crystal  space group  method  remark  result
PbGeN6Br2  Pm, #6  HSE  doubtful: it relaxed to a cell whose proportions differ from the given one's by over 8%  unit cell volume (Z = 1) 193.8 Å³; volume per atom 19.38 Å³
KSrBi  P4/nmm  r2SCAN+rVV10  -  unit cell volume (Z = 2) 270.2 Å³
AuCrS2  R-3m, #166  GGA-PBE  -  unit cell volume (hexagonal axes, 12 atoms) 230.0 Å³
MgCoIrSn  F-43m, #216  M06-SX  -  unit cell volume 251.0 Å³; number of atoms in the cell 16; volume per atom 15.69 Å³
MoPtS4  P-6m2, #187  GFN1-xTB (tight binding)  doubtful: it relaxed to a cell whose proportions differ from the given one's by over 8%  unit cell volume 102.8 Å³; number of atoms in the cell 6
K2BaMgAs2  Pmc2_1, #26  r²SCAN  -  unit cell volume (12 atoms) 367.7 Å³
lutetium dodecaboride  Fm-3m, #225  r²SCAN  -  unit cell volume 412.4 Å³; number of atoms in the cell 52
GaInAsSb  P3m1  LDA  -  unit cell volume 333.3 Å³; number of atoms in the cell 12
strontium nitride chloride  R-3m, #166  PET-MAD-S 1.6 (machine-learned potential)  -  unit cell volume (hexagonal axes, 12 atoms) 278.4 Å³; volume per atom 23.20 Å³
Mg4VO5  I4/m, #87  r2SCAN+U  -  unit cell volume (20 atoms) 189.8 Å³
cuprous cyanide  P6mm, #183  optB88-vdW  doubtful: it relaxed to a cell whose proportions differ from the given one's by over 8%  unit cell volume (3 atoms) 46.84 Å³
CaF2-type PtGa2  -  TPSS  -  unit cell volume 211.3 Å³; number of atoms in the cell 12; volume per atom 17.61 Å³
platinum  Fm-3m, #225  GGA-PBEsol  -  unit cell volume 60.24 Å³; number of atoms in the cell 4; volume per atom 15.06 Å³
CaZnCu4  P-6m2, #187  LDA  -  unit cell volume (6 atoms) 85.47 Å³
MgCdZnTe3  R3m  GGA-PBEsol  -  unit cell volume (hexagonal axes, 18 atoms) 571.9 Å³
HoCo2Ge  Pnma, #62  GGA-PBE  -  unit cell volume (16 atoms) 249.8 Å³
ordered Hf0.5Zr0.5C  P4/mmm, #123  r²SCAN  -  unit cell volume (4 atoms) 51.12 Å³
Ba2TaSnO6  Fm-3m, #225  WC  -  unit cell volume 594.1 Å³; number of atoms in the cell 40
AuCuSb2  P-3m1, #164  PET-OMAD-S (machine-learned potential)  -  unit cell volume 83.51 Å³; number of formula units Z 1; volume per atom 20.88 Å³
Ta2W  I4/mmm, #139  r²SCAN  -  unit cell volume (6 atoms) 103.4 Å³
Ti7C2N5  C2/m  r²SCAN  -  unit cell volume (Z = 2) 271.7 Å³; volume per atom 9.704 Å³
MgSn2GeO4  Pm, #6  r2SCAN+rVV10  -  unit cell volume 129.6 Å³; number of atoms in the cell 8
Li2RhGaO4  P-3m1  AM05  -  unit cell volume (Z = 1) 91.50 Å³
FeRh3  I4/mmm, #139  r²SCAN  -  unit cell volume (Z = 2) 107.7 Å³